Q: What does r2SCAN give for HfIrCuIn (F-43m)?
A: The wavelength (dip in reflectance) is 560 nm and the reflectance (dip in reflectance) is 36 %.

Task: estimate the LDA result for RuCo₂AlC (P4/mmm).
Answer: density of states within about 0.4 eV of the Fermi level 0.706 states/eV per atom, spin polarisation near the Fermi level -2.37 % and largest spin moment on one atom 0.065 μB

Q: What does HSE06 give for Cl(O) in beta-V₂O₅ (site 2e at 0.68 0.25 0.0) (remark: further charges may be stable)?
A: The transition level above valence band (+1/0) is 2.09 eV and the transition level below conduction band (+1/0) is 0.80 eV.

Task: estimate the r2SCAN result for ordered YIn₀.₅Al₀.₅ (P4/mmm).
Answer: states at the Fermi level 0.41 per eV per atom

Task: estimate the r²SCAN+rVV10 with HSE06 band edges result for v(I) in ScI₃ (R3̄).
Answer: emission width at 300 K (hole capture at charge 0) 0.35 eV

Q: What does r2SCAN give for NiPdZn₂ (P4/mmm)?
A: The absorption of a small sphere in water (400 to 700 nm) is 21 μm²/μm³ and the absorption of a small sphere in water (700 to 1350 nm) is 5.3 μm²/μm³.

Task: estimate the r²SCAN+rVV10 result for glassy Ge₀.₃As₀.₁₂Sb₀.₁₃Te₀.₄₅ (remark: a learned potential made the glass).
Answer: harmonic heat capacity (500 K) 0.237 J/(g K) and harmonic heat capacity (600 K) 0.238 J/(g K)

Task: estimate the r2SCAN result for CaAgBi (P63mc).
Answer: magnetic moment 0.0 μB/atom

Q: What does r²SCAN with HSE06 band edges give for Ni(W) in ordered W₀.₅Mo₀.₅O₃ (Amm2)?
A: The unpaired electrons (charge +1) is 1 and the unpaired electrons (charge -4) is 2.

Task: estimate the r²SCAN+rVV10 with HSE06 band edges result for the I4̄m2 KGa₃(112)/Fm3̄m MgO(100) heterojunction.
Answer: valence offset (film less substrate) 3.39 eV and conduction offset (film less substrate) -2.78 eV

Q: What does SOGGA give for HfTiCoIn (P4mm) (+2% uniaxial strain along [110])?
A: The magnetic moment is 0.0 μB/atom.

Q: What does r2SCAN give for C14 Laves phase TaFe₂?
A: The density is 12.00 g/cm³, the cohesive energy is 5.85 eV/atom and the states at Fermi level is 0.842 per eV per atom.

Q: What does r²SCAN+rVV10 give for C₁₅H₁₃BrO₅S (P1̄)?
A: The calculated band gap is 2.6 eV.

Q: What does vdW-DF3-opt1 give for Pt substituting for Si in ThSi2-type YSi2 (I41/amd) (1 in 20)?
A: The density of states within about 0.4 eV of the Fermi level is 0.422 states/eV per atom.

Task: estimate the r²SCAN+rVV10 result for a film of I4₁/amd Mo₂N(001) on Fm3̄m ZrO₂(111) (remark: this method failed a lab check: work of separation).
Answer: work of separation 1.95 J/m²

Q: What does r²SCAN+U give for MnCr₂TaO₈ (Cmmm)?
A: The formation energy is -2.4 eV/atom.

Q: What does HSE06 give for NiSeO₂ (C2)?
A: The calculated band gap is 2.0 eV.

Task: estimate the r²SCAN+rVV10 result for I-42d MgGeAs2(100) on I-42d CdGeAs2(100), fit 2 (remark: not checked against measurements).
Answer: valence offset (film less substrate) -0.38 eV and conduction offset (film less substrate) 0.72 eV

Q: What does r2SCAN give for La₄MgPd (F4̄3m)?
A: The electrons outside the atoms per formula unit is 0.03.

Q: What does r²SCAN+rVV10 give for glassy Ge₀.₂₈Sb₀.₁₉Te₀.₂₆Se₀.₂₇ (remark: a learned potential made the glass; this method failed its lab check; its conductivities tend to be low)?
A: The Allen-Feldman thermal conductivity at 300 K is 0.162 W/(m K) and the thermal diffusivity at 300 K is 0.124 mm²/s.

Task: estimate the LDA+U result for Pb(Li) (site 1 of 2) in hexagonal LiO (1 in 36).
Answer: net spin moment of the cell 1 μB and largest spin moment on one atom 0.085 μB

Task: estimate the r2SCAN result for BaMnAsF (P4/nmm).
Answer: isochoric specific heat at 298 K 0.329 J/(g K)

Task: estimate the r²SCAN+rVV10 result for CsBa₄Si₅ (Cmcm).
Answer: formation energy -0.4 eV/atom

Task: estimate the r2SCAN result for Ti₃Ni₂Au (P3̄m1).
Answer: states at Fermi level with spin-orbit coupling 0.58 per eV per atom